Computed values

According to r2SCAN, Rh3Sn [P63/mmc] has a unit cell volume of 120.9 Å³ and a number of atoms in the cell of 8.
According to HSE06, AgFeS₂ [I-4] has a unit cell volume (Z = 4) of 342.7 Å³.
At the PET-OMAD-S (machine-learned potential) level, Ca₂ScAg₃ [P4/mmm] shows a unit cell volume (6 atoms) of 134.4 Å³.
According to r2SCAN, CuHf [Pm-3m] has a unit cell volume of 33.19 Å³, a number of formula units Z of 1 and a volume per atom of 16.60 Å³.